| compound | space group | theory | result |
|---|---|---|---|
| Y₃Ni₇Cu₂ | R3̄m | r2SCAN meta-GGA | Y 4d partial density of states at the Fermi level per eV per Y atom 0.45; Ni 3d partial density of states at the Fermi level per eV per Ni atom 0.65; Cu 3d partial density of states at the Fermi level per eV per Cu atom 0.11 |
| Ba3Pd7Pt2 | R-3m | r2SCAN meta-GGA | Ba 5d partial density of states at the Fermi level per eV per Ba atom 0.11; Pd 4d partial density of states at the Fermi level per eV per Pd atom 0.64; Pt 5d partial density of states at the Fermi level per eV per Pt atom 1.30 |
| La₁₁Co₅In | C2/m | r2SCAN meta-GGA | La 5d partial density of states at the Fermi level per eV per La atom 0.68; La 4f partial density of states at the Fermi level per eV per La atom 0.072; Co 3d partial density of states at the Fermi level per eV per Co atom 0.35; In 5s partial density of states at the Fermi level per eV per In atom 0.017; In 5p partial density of states at the Fermi level per eV per In atom 0.80 |
| LaAgAuIn | F4̄3m | r2SCAN meta-GGA | La 5d partial density of states at the Fermi level per eV per La atom 0.63; La 4f partial density of states at the Fermi level per eV per La atom 0.056; Ag 4d partial density of states at the Fermi level per eV per Ag atom 0.047; Au 5d partial density of states at the Fermi level per eV per Au atom 0.065; In 5s partial density of states at the Fermi level per eV per In atom 0.016; In 5p partial density of states at the Fermi level per eV per In atom 0.49 |
| Y₈Ir | P6̄2m | r2SCAN meta-GGA | Y 4d partial density of states at the Fermi level per eV per Y atom 0.87; Ir 5d partial density of states at the Fermi level per eV per Ir atom 0.20 |
| CaYCu4 | Imm2 | r2SCAN meta-GGA | Ca 3d partial density of states at the Fermi level per eV per Ca atom 0.43; Y 4d partial density of states at the Fermi level per eV per Y atom 1.03; Cu 3d partial density of states at the Fermi level per eV per Cu atom 0.070 |
| Nb₄ZnInC₂ | P6̄m2 | r2SCAN meta-GGA | Nb 4d partial density of states at the Fermi level per eV per Nb atom 0.68; Zn 3d partial density of states at the Fermi level per eV per Zn atom 0.020; In 5s partial density of states at the Fermi level per eV per In atom 0.008; In 5p partial density of states at the Fermi level per eV per In atom 0.16; C 2p partial density of states at the Fermi level per eV per C atom 0.051 |
| ordered YNi₂As₁.₅P₀.₅ | P4̄m2 | r2SCAN meta-GGA | Y 4d partial density of states at the Fermi level per eV per Y atom 0.28; Ni 3d partial density of states at the Fermi level per eV per Ni atom 0.40; As 4s partial density of states at the Fermi level per eV per As atom 0.019; As 4p partial density of states at the Fermi level per eV per As atom 0.22; P 3p partial density of states at the Fermi level per eV per P atom 0.15 |